Au2InAl2Sn (No. 115) / DFT-r2SCAN / total spin moment per formula unit 0.00 μB
MnHgCl2 (C2/m) / SOGGA11-X / total magnetic moment per formula unit 0.00 μB
Cs3Fe5O10 (No. 1) / r2SCAN+U / magnetic moment 0.00 μB/formula unit
LaGdAsTe (No. 11) / DFT-PBE / total magnetization 0.00 μB per formula unit
CsGdCrS3 (No. 63) / r2SCAN+rVV10 / net moment m per formula unit 0.00 μ_B
Ba3Rh8O16 (No. 115) / DFT-r2SCAN / magnetic moment 0.00 μB per formula unit
Mg5SeS4 (No. 139) / r2SCAN+rVV10 / net magnetic moment 0.00 μB per formula unit
Pt3Cd (Cmmm) / DFT-r2SCAN / total magnetic moment per formula unit 0.00 μB
V2NbMoO8 (No. 65) / DFT-PBE (remark: another spin order may be lower) / magnetic moment per formula unit 3.95 μB
CsBiFeI7 (No. 160) / DFT-PBE / total spin moment per formula unit 0.00 μB
MgHf4TiCo5Sb5Te (No. 156) / DFT-r2SCAN / magnetic moment per formula unit 0.00 μB
Mn2RuC6As6 (No. 162) / WC (remark: not the ground state) / net magnetic moment 0.00 μB/formula unit
LiMnCrO3 (C2) / r2SCAN+U / magnetic moment 3.0 μB per formula unit
B8 magnesium telluride / DFT-r2SCAN / magnetic moment 0.00 μB per formula unit
titanium monosilicide (No. 198) / DFT-r2SCAN / total magnetic moment per formula unit 0.00 μB
GaGe14Bi (No. 216) / DFT-r2SCAN / magnetic moment 0.00 μB/formula unit
Ti2InB (No. 194) / DFT-PBE / total spin moment per formula unit 0.00 μB
Sc6CuIn2 (No. 189) / DFT-r2SCAN / net moment m per formula unit 3.99 μ_B
NiGaBO4 (No. 62) / PBE+U / magnetic moment per formula unit 0.00 μB
CrSi2-type WAl2 (P6222) / DFT-r2SCAN / net moment m per formula unit 0.00 μ_B
CuZn9O10 (No. 8) / r2SCAN+U+rVV10 / total magnetic moment 0.00 μB/formula unit
chromium(III) selenide (No. 163) / DFT-r2SCAN / net moment m per formula unit 6.0 μ_B
Na3TlI4 (No. 65) / r2SCAN+rVV10 / net magnetic moment 0.00 μB per formula unit
CsCl-type TiCo / DFT-PBEsol / total spin moment per formula unit 0.78 μB